Calculated properties

Within r2SCAN+rVV10, triclinic La2YS5 (space group P-1, no. 2) (spin polarisation off) is found to have a crystal density of 4.51 g cm⁻³ and an atomisation energy per atom of 5.87 eV atom⁻¹.

trigonal Ca3Cu4Sb4 (space group P-3m1, no. 164) was studied in r2SCAN, where its density of states at the Fermi level equals 0.30 per eV per atom.

trigonal InAlBP3 (space group P3m1, no. 156) was studied in HSE06, where its calculated minimum direct band gap equals 0.892 eV, its hole eff. mass (directional harmonic avg.) equals 0.284 mₑ, its Hill shear modulus equals 49.86 GPa, its Hill-averaged Young's modulus equals 126.5 GPa, its C11 equals 144.1 GPa and its C12 equals 51.95 GPa.

A C–Ca defect pair (C_N–Ca_Al) in 2H-aluminum nitride was studied in HSE06 (remark: C_N–Ca_Al(+4) may not be converged), where its pairing energy for C_N[3+] + Ca_Al[+] -> (C_N-Ca_Al)[4+] (positive = bound) equals 3.40 eV.

Within r2SCAN+rVV10 shifted to the HSE06 gap, monoclinic Cs3Sc2NpTe6 (space group C2/m, no. 12) is found to have a refractive index n (λ → ∞) of 2.58, an ion-clamped dielectric constant of 6.64, an optical constant n at 589 nm of 3.10, a Δn(λ → ∞) of 0.231, a birefringence at a wavelength of 589 nm of 0.654 and a threshold energy for direct absorption of 1 per micrometer of 1.82 eV.

tetragonal ordered Ta3W0.5Mo0.5 (space group I4/mmm, no. 139) was studied in PET-OMAD-S (machine-learned potential), where its incompressibility equals 195 GPa.

Within r2SCAN shifted to the HSE06 gap, cubic Rb2NpPuO6 (space group Fm-3m, no. 225) is found to have a refractive index n (λ → ∞) of 2.17, an ion-clamped dielectric constant of 4.69, an optical constant n at 589 nm of 2.27, an Abbe number (ν_d) of 13, a threshold energy for direct absorption of 1 per micrometer of 3.04 eV and a calculated onset energy in excess of the band gap E_g of 0.29 eV.

Within r2SCAN+U, monoclinic Rb2Fe(SO4)2·6H2O (space group P2_1/c, no. 14) is found to have an n-type DOS effective mass of 7.5 mₑ, an effective density of states for electrons at T = 300 K of 5.1e+20 cm^-3, a spacing of the two lowest conduction bands in the spin channel of the CBM of 0.00 eV, a separation between E_c↑ and E_c↓ of 0.02 eV, a m_h* (DOS) of 23 mₑ and a hole effective density of states (Nv) at 300 K of 2.7e+21 cm^-3.